Simulation summary

According to PBE, CaMnPt6Al3 (P63/mmc) has a unit cell volume of 359.7 Å³ and a number of atoms in the cell of 22.
At the r2SCAN+rVV10 level, FeP$_{3}$N$_{6}$ (Ibam) shows a volume of the conventional unit cell (40 atoms) of 427.2 Å³.
At the r2SCAN+rVV10 level, GaAlTe5 (I-4) shows a cell volume V of 443.4 Å³ and a number of atoms in the cell of 14.
According to PET-OMat-S (machine-learned potential), Ni$_{2}$CuAl (P4/mmm) has a cell volume (4 atoms) of 46.05 Å³.
According to rVV10, HfTaSTe3 (P3m1) has a conventional cell volume (Z = 1) of 164.2 Å³ and a volume per atom of 27.36 Å³.
According to HSE06, Hf$_{3}$SiO$_{8}$ (I-42m) has a cell volume (Z = 2) of 253.2 Å³.
At the PET-OMat-S (machine-learned potential) level, IrPtSi$_{2}$ (P4/mmm) shows a unit-cell volume of 56.19 Å³ and a number of formula units Z of 1.
At the SevenNet-0 (machine-learned potential) level, Ta$_{2}$CO (P4/mmm) shows a conventional cell volume of 45.77 Å³, a number of formula units Z of 1 and a volume per atom of 11.44 Å³.
At the r2SCAN level, antifluorite diberyllium boride shows a volume of the conventional unit cell of 95.52 Å³ and a number of formula units Z of 4.
At the MACE-MPA-0 (machine-learned potential) level, Nb$_{4}$CN$_{3}$ (Pm-3m) shows a unit cell volume (8 atoms) of 88.66 Å³.
According to r2SCAN, lead thiosilicate (Pb$_{2}$SiS$_{4}$) (P2$_{1}$/c) has a cell volume V (Z = 4) of 724.1 Å³ and a volume per atom of 25.86 Å³.
At the r2SCAN level, Ga$_{5}$RuO$_{4}$ (P2/m) shows a unit-cell volume (10 atoms) of 133.4 Å³ and a volume per atom of 13.34 Å³.
At the PBE level, Fe$_{2}$Co$_{2}$Ni (Imm2) shows a unit cell volume of 112.5 Å³ and a number of formula units Z of 2.
At the r2SCAN level, TaRhPtCu (I-4m2) shows a unit cell volume of 115.4 Å³ and a number of atoms in the cell of 8.
According to r2SCAN, Ca2BeP2 (Cmc21) has a unit cell volume (Z = 4) of 424.4 Å³.
At the r2SCAN level, rubidium niobate (RbNbO$_{3}$) (I4/mmm) shows a volume of the unit cell (40 atoms) of 1367 Å³.